NiGaAs (space group F-43m, No. 216) | r2SCAN | energy above the ground-state hull: 117 meV per atom | atomization energy per atom: 3.73 eV per atom | electronic DOS g(EF): 0.31 per eV per atom | unrenormalized Sommerfeld coefficient γ0: 2.19 mJ/(mol K²) | calculated density: 7.37 g/cc
UFe5Sn (space group Pnma, No. 62) | r2SCAN | energy above the ground-state hull: 55 meV per atom | atomization energy per atom: 4.59 eV per atom | electronic DOS g(EF): 0.66 per eV per atom | unrenormalized Sommerfeld coefficient γ0: 10.92 mJ/(mol K²) | calculated density: 9.83 g/cc | ΔHf (incl. SOC): -0.021 eV per atom
NbV2As3 (space group Pmc21, No. 26) | r2SCAN | energy above the ground-state hull: 57 meV per atom | atomization energy per atom: 4.71 eV per atom | electronic DOS g(EF): 0.18 per eV per atom | unrenormalized Sommerfeld coefficient γ0: 2.52 mJ/(mol K²) | calculated density: 7.07 g/cc
Sr8La (space group I4/mmm) | r2SCAN | energy above the ground-state hull: 52 meV per atom | atomization energy per atom: 1.98 eV per atom | electronic DOS g(EF): 0.92 per eV per atom | unrenormalized Sommerfeld coefficient γ0: 19.44 mJ/(mol K²) | calculated density: 2.85 g/cc
Ba4In2N (space group I41/amd, No. 141) | r2SCAN | energy above the ground-state hull: 21 meV per atom | atomization energy per atom: 3.11 eV per atom | electronic DOS g(EF): 0.55 per eV per atom | unrenormalized Sommerfeld coefficient γ0: 9.17 mJ/(mol K²) | calculated density: 5.43 g/cc
Ca2Mn2Si2C (space group I4/mmm, No. 139) | r2SCAN+rVV10 | energy above the ground-state hull: 121 meV per atom | atomization energy per atom: 4.44 eV per atom | electronic DOS g(EF): 0.33 per eV per atom | unrenormalized Sommerfeld coefficient γ0: 5.46 mJ/(mol K²) | calculated density: 3.53 g/cc
ErAgPb (space group P-62m) | r2SCAN (remark: 4f levels left out) | energy above the ground-state hull: 23 meV per atom | electronic DOS g(EF): 0.13 per eV per atom | unrenormalized Sommerfeld coefficient γ0: 0.90 mJ/(mol K²) | calculated density: 11.13 g/cc | ΔHf (incl. SOC): -0.465 eV per atom
Zr2CoRu (space group P4/mmm, No. 123) | r2SCAN | energy above the ground-state hull: 11 meV per atom | atomization energy per atom: 6.11 eV per atom | electronic DOS g(EF): 0.46 per eV per atom | unrenormalized Sommerfeld coefficient γ0: 4.36 mJ/(mol K²) | calculated density: 8.39 g/cc
Sc6Sn2As (space group P-62m, No. 189) | r2SCAN | energy above the ground-state hull: 29 meV per atom | atomization energy per atom: 4.52 eV per atom | electronic DOS g(EF): 0.87 per eV per atom | unrenormalized Sommerfeld coefficient γ0: 18.45 mJ/(mol K²) | calculated density: 4.80 g/cc | ΔHf (incl. SOC): -0.789 eV per atom
La3PtSi3 (space group Imm2, No. 44) | r2SCAN | energy above the ground-state hull: 37 meV per atom | atomization energy per atom: 5.47 eV per atom | electronic DOS g(EF): 0.58 per eV per atom | unrenormalized Sommerfeld coefficient γ0: 9.59 mJ/(mol K²) | calculated density: 6.74 g/cc | ΔHf (incl. SOC): -0.967 eV per atom
Ti3Fe20B6 (space group Fm-3m, No. 225) | r2SCAN | energy above the ground-state hull: 112 meV per atom | atomization energy per atom: 5.22 eV per atom | electronic DOS g(EF): 0.66 per eV per atom | unrenormalized Sommerfeld coefficient γ0: 44.7 mJ/(mol K²) | calculated density: 7.13 g/cc
Y4RhSn8 (space group Pmm2, No. 25) | r2SCAN | energy above the ground-state hull: 34 meV per atom | atomization energy per atom: 4.34 eV per atom | electronic DOS g(EF): 0.42 per eV per atom | unrenormalized Sommerfeld coefficient γ0: 13.0 mJ/(mol K²) | calculated density: 7.07 g/cc | ΔHf (incl. SOC): -0.645 eV per atom
Zr2CoNiSb2 (space group I-42d, No. 122) | r2SCAN | energy above the ground-state hull: 23 meV per atom | atomization energy per atom: 5.03 eV per atom | electronic DOS g(EF): 0.49 per eV per atom | unrenormalized Sommerfeld coefficient γ0: 6.90 mJ/(mol K²) | calculated density: 7.99 g/cc | ΔHf (incl. SOC): -0.720 eV per atom
CuZr6N4 (space group Cmcm, No. 63) | r2SCAN | energy above the ground-state hull: 5 meV per atom | atomization energy per atom: 6.69 eV per atom | electronic DOS g(EF): 0.32 per eV per atom | unrenormalized Sommerfeld coefficient γ0: 8.4 mJ/(mol K²) | calculated density: 7.14 g/cc
Mo2RhPt6 (space group C2/m, No. 12) | r2SCAN | energy above the ground-state hull: 14 meV per atom | atomization energy per atom: 5.93 eV per atom | electronic DOS g(EF): 0.75 per eV per atom | unrenormalized Sommerfeld coefficient γ0: 15.84 mJ/(mol K²) | calculated density: 18 g/cc | ΔHf (incl. SOC): -0.278 eV per atom
KPdSb2 (space group R3m) | r2SCAN+rVV10 | energy above the ground-state hull: 51 meV per atom | atomization energy per atom: 3.19 eV per atom | electronic DOS g(EF): 0.27 per eV per atom | unrenormalized Sommerfeld coefficient γ0: 2.56 mJ/(mol K²) | calculated density: 5.64 g/cc | ΔHf (incl. SOC): -0.450 eV per atom